Calculated properties

Ba₅PI₅ (space group No. 12) by r²SCAN+rVV10 -> calculated bandgap energy 0.00 eV
double perovskite CuBiCs₂Cl₆ by an optimally tuned hybrid with spin-orbit coupling -> calculated bandgap energy 2.24 eV
HfCrSbO₆ (space group No. 30) by r²SCAN+U -> calculated bandgap energy 2.75 eV
Al4PAsSb2 (space group P-4m2) by r²SCAN0 -> calculated bandgap energy 2.15 eV
W₂AmCuO₈ (space group No. 2) by r2SCAN -> calculated bandgap energy 0.23 eV
GaSeS (space group No. 2) by DD-RSH-CAM -> calculated bandgap energy 1.82 eV
Ru₂MnSb (space group No. 166) by rev-vdW-DF2 -> calculated bandgap energy 0.00 eV
In₂CeRbBr₆ (space group No. 146) by HSE06 -> calculated bandgap energy 3.82 eV
NpLaSr₂P₄ (space group No. 10) by HSE06 -> calculated bandgap energy 0.00 eV
RbLaAu2Br6 (space group R3) by r2SCAN -> calculated bandgap energy 0.42 eV
Pu₂YBr₆ (space group No. 12) by HSE06 -> calculated bandgap energy 0.00 eV
ThMgI₂Br₄ (space group No. 12) by rVV10 -> calculated bandgap energy 2.92 eV
AgAuSbTe3 (space group P21/m) by HSE06 -> calculated bandgap energy 0.00 eV
Ga₈In₄Zn₂Li₆Se₁₂S₅ (space group No. 164) by HSE06 -> calculated bandgap energy 1.33 eV
AlBeAcO₄ (space group No. 82) by r2SCAN -> calculated bandgap energy 4.70 eV
Tl4Ce3NpS8 (space group R-3m) by HSE06 -> calculated bandgap energy 2.35 eV
NpLu₆O₁₂ (space group No. 148) by HSE06 -> calculated bandgap energy 3.74 eV
WMgSrBaO₆ (space group No. 129) by DD-r²SCANH with spin-orbit coupling -> calculated bandgap energy 5.25 eV
LuKP₂O₇ (space group No. 14) by HSE06 -> calculated bandgap energy 6.93 eV
VO₂F (space group No. 19) by HSE06 -> calculated bandgap energy 3.17 eV
ordered K₀.₇₅Na₁.₂₅BaO₂ (space group No. 164) by HSE06 -> calculated bandgap energy 3.71 eV
Al₂CuCo (space group No. 123), on the lattice of TiCuAl2 by HSE06 -> calculated bandgap energy 0.00 eV
κ-Ga₂O₃ by HSE06 -> calculated bandgap energy 4.28 eV; vs experimental value: band gap = 4.9 eV (κ)
LuCaNaH₆ (space group No. 174), -0.8% biaxial strain in the (11-20) plane by HSE06 -> calculated bandgap energy 4.24 eV
MnTiVSe2S2 (space group Cm) by r2SCAN -> calculated bandgap energy 0.41 eV
ordered Cs₀.₅K₀.₅I (space group No. 166) by HSE06 -> calculated bandgap energy 4.94 eV
La2Zr2O7 (space group Fd-3m) by DD-RSH-CAM with spin-orbit coupling -> calculated bandgap energy 6.72 eV
SrO2 (space group I4/mmm) by r²SCAN0 -> calculated bandgap energy 5.63 eV
Zn₃LaAs₃ (space group No. 194) by HSE06 -> calculated bandgap energy 0.56 eV
ordered Na₁.₅Li₀.₅NpS₃ (space group No. 12) by HSE06 -> calculated bandgap energy 2.54 eV
AgSr₂O₂Cl (space group No. 166) by HSE06 -> calculated bandgap energy 4.21 eV
ZrNa₈P₄ (space group No. 227) by HSE06 -> calculated bandgap energy 2.12 eV